B1 Be1 Fe4 Si2 (space group I4/mcm, tetragonal) by r2SCAN => formation energy -0.15 eV per atom
Am3 Nb1 O6 (space group P2₁/c, monoclinic) by r2SCAN => formation energy -3.08 eV per atom
Au1 In2 Sc1 (space group P4/mmm, tetragonal) by r2SCAN => formation energy -0.51 eV per atom
Al1 Nb2 W12 (space group I4/m, tetragonal) by SevenNet-l3i5 (machine-learned potential) => formation energy -0.04 eV per atom
Mg2 Pd3 Sc1 (space group P4/mmm, tetragonal) by HSE06 => formation energy -0.95 eV per atom
Y2AuGe (space group Amm2) by HSE06 => formation energy -0.99 eV per atom
Cu1 K5 O2 Te1 (space group P4/mmm, tetragonal) by r2SCAN => formation energy -1.24 eV per atom
PtF5 (space group C2/c) by r2SCAN+rVV10 => formation energy -1.32 eV per atom